Computed values

cubic ordered Hf₀.₅Ti₀.₅W₂ [F4̄3m, #216]
functional: DFT-r2SCAN
interband ε2 (3 eV): 18
interband ε2 (5 eV): 11

tetragonal ScMg₂Zr₂ intermetallic [I4/mmm, #139]
functional: DFT-r2SCAN
interband ε2 (0.5 eV): 55
interband ε2 (0.75 eV): 45
interband ε2 (1 eV): 41
interband ε2 (1.25 eV): 33
interband ε2 (1.5 eV): 29
interband ε2 (2 eV): 24

orthorhombic barium tin nitride Ba₇Sn₃N₂ [Cmmm, #65]
functional: DFT-r2SCAN
interband ε2 (0.5 eV): 7.7
interband ε2 (0.75 eV): 8.4
interband ε2 (1 eV): 8.3
interband ε2 (1.25 eV): 13
interband ε2 (1.5 eV): 15
interband ε2 (2 eV): 12

cubic potassium magnesium manganese oxide KMg₄Mn₆O₁₅ [Im3̄m, #229]
functional: r2SCAN+U
interband ε2 (3 eV): 2.3
interband ε2 (5 eV): 6.9

tetragonal ZrRu₂Zn intermetallic [P4/mmm, #123]
functional: DFT-r2SCAN
interband ε2 (3 eV): 20
interband ε2 (5 eV): 14

orthorhombic Ba₂Pd₂Sn intermetallic [Immm, #71]
functional: DFT-r2SCAN
interband ε2 (3 eV): 7.9
interband ε2 (5 eV): 5.8

rhombohedral La₃Rh₇Zn₂ intermetallic [R3̄m, #166]
functional: DFT-r2SCAN
interband ε2 (0.5 eV): 81
interband ε2 (0.75 eV): 69
interband ε2 (1 eV): 60
interband ε2 (1.25 eV): 51
interband ε2 (1.5 eV): 38
interband ε2 (2 eV): 25

hexagonal Mg₃Rh₂AgIn₃ intermetallic [P6̄2m, #189]
functional: DFT-r2SCAN
interband ε2 (0.5 eV): 95
interband ε2 (0.75 eV): 44
interband ε2 (1 eV): 28
interband ε2 (1.25 eV): 18
interband ε2 (1.5 eV): 13
interband ε2 (2 eV): 16

tetragonal Ca₄Zn intermetallic [P4̄2₁c, #114]
functional: DFT-r2SCAN
interband ε2 (3 eV): 2.2
interband ε2 (5 eV): 2.2

monoclinic Y₄Pd₂Ga₅ intermetallic [P2/m, #10]
functional: DFT-r2SCAN
interband ε2 (0.5 eV): 87
interband ε2 (0.75 eV): 53
interband ε2 (1 eV): 38
interband ε2 (1.25 eV): 30
interband ε2 (1.5 eV): 25
interband ε2 (2 eV): 15

ZrAg2 [P6/mmm]
functional: DFT-r2SCAN
interband ε2 (0.5 eV): 30
interband ε2 (0.75 eV): 20
interband ε2 (1 eV): 17
interband ε2 (1.25 eV): 18
interband ε2 (1.5 eV): 30
interband ε2 (2 eV): 33

orthorhombic Ca₃Ga₄Al₄ intermetallic [Immm, #71]
functional: DFT-r2SCAN
interband ε2 (0.5 eV): 33
interband ε2 (0.75 eV): 34
interband ε2 (1 eV): 33
interband ε2 (1.25 eV): 38
interband ε2 (1.5 eV): 43
interband ε2 (2 eV): 35

orthorhombic lanthanum iridium germanide La₂IrGe₃ [Fmmm, #69]
functional: DFT-r2SCAN
interband ε2 (3 eV): 13
interband ε2 (5 eV): 11

Tl2CrBr4 [I4/mmm]
functional: r2SCAN+U+rVV10
interband ε2 (3 eV): 0.58
interband ε2 (5 eV): 5.7

tetragonal Hf₂Pd₃Pt intermetallic [P4mm, #99]
functional: DFT-r2SCAN
interband ε2 (0.5 eV): 29
interband ε2 (0.75 eV): 29
interband ε2 (1 eV): 24
interband ε2 (1.25 eV): 16
interband ε2 (1.5 eV): 12
interband ε2 (2 eV): 9.9

Ta6NbGa [Pm-3]
functional: DFT-r2SCAN
interband ε2 (0.5 eV): 114
interband ε2 (0.75 eV): 104
interband ε2 (1 eV): 75
interband ε2 (1.25 eV): 49
interband ε2 (1.5 eV): 38
interband ε2 (2 eV): 24

Sc2MgZrN [P4/mmm]
functional: DFT-r2SCAN
interband ε2 (3 eV): 11
interband ε2 (5 eV): 6.9

ScNi4P2 [P42/mnm]
functional: DFT-r2SCAN
interband ε2 (0.5 eV): 103
interband ε2 (0.75 eV): 60
interband ε2 (1 eV): 35
interband ε2 (1.25 eV): 24
interband ε2 (1.5 eV): 21
interband ε2 (2 eV): 12

ScTi2 [Cmcm]
functional: DFT-r2SCAN
interband ε2 (3 eV): 14
interband ε2 (5 eV): 5.6

Zr2O [P312]
functional: DFT-r2SCAN
interband ε2 (3 eV): 13
interband ε2 (5 eV): 8.0

hexagonal Mg₁₄CuAl intermetallic [P6̄m2, #187]
functional: DFT-r2SCAN
interband ε2 (3 eV): 3.5
interband ε2 (5 eV): 0.72

Mg6PtAu [R-3m]
functional: DFT-r2SCAN
interband ε2 (0.5 eV): 47
interband ε2 (0.75 eV): 25
interband ε2 (1 eV): 14
interband ε2 (1.25 eV): 6.7
interband ε2 (1.5 eV): 7.3
interband ε2 (2 eV): 26

monoclinic barium gold arsenide BaAu₂As₂ [C2/m, #12]
functional: DFT-r2SCAN
interband ε2 (0.5 eV): 58
interband ε2 (0.75 eV): 31
interband ε2 (1 eV): 14
interband ε2 (1.25 eV): 11
interband ε2 (1.5 eV): 7.7
interband ε2 (2 eV): 9.9

Li8InO6 [R-3]
functional: DFT-r2SCAN
interband ε2 (3 eV): 0.41
interband ε2 (5 eV): 0.00